First-principles data

mBEEF predicts that tetragonal ScHfZr2 intermetallic [P4/mmm] has a cell volume (Z = 1) of 90.81 Å³. r2SCAN+rVV10 gives tetragonal Cs4NaIn2TaS8 [P42/nmc] a cell volume of 954.6 Å³ and a number of atoms in the cell of 32. DFT-r2SCAN predicts that rhombohedral manganese copper phosphide MnCu3P2 [R-3m] has a cell volume (hexagonal axes, Z = 3) of 270.2 Å³. DFT-r2SCAN predicts that SrPb3 [R-3m] has a cell volume (hexagonal axes, Z = 9) of 1148 Å³ and a volume per atom of 31.90 Å³. DFT-r2SCAN gives Nb2MoPt [Immm] a cell volume (Z = 2) of 133.6 Å³ and a volume per atom of 16.70 Å³. r2SCAN+SOC predicts that SrCuSi [P63/mmc] has a cell volume of 135.8 Å³ and a number of formula units Z of 2. DFT-HSE06 predicts that rhombohedral Al5N2P2Sb [R3m] has a cell volume (hexagonal axes) of 518.6 Å³ and a number of atoms in the cell of 30. LAK predicts that Heusler MnRh2Al has a cell volume of 226.9 Å³, a number of atoms in the cell of 16 and a volume per atom of 14.18 Å³. DFT-PBEsol gives Pt2BiSbAs2 [P21] a cell volume (Z = 2) of 248.7 Å³. HSE06+D3(BJ) gives orthorhombic bismuth indium sulfide BiInS3 [Cmc21] a cell volume of 512.6 Å³ and a number of atoms in the cell of 20. DFT-r2SCAN predicts that Ba2Sr2Li3AgAs4 [Imm2] has a cell volume of 618.3 Å³, a number of atoms in the cell of 24 and a volume per atom of 25.76 Å³. DFT-r2SCAN predicts that orthorhombic actinium copper cadmium selenide AcCuCdSe3 [Cmcm] has a cell volume of 574.6 Å³ and a number of formula units Z of 4.